{"compound": "InGaVF₆", "space_group": "P312, #149", "method": "r2SCAN + SOC", "orbital moment μL of V for spins parallel to the c axis [μB]": -0.028, "vanadium orbital moment m_orb for S ∥ a [μB]": -0.026}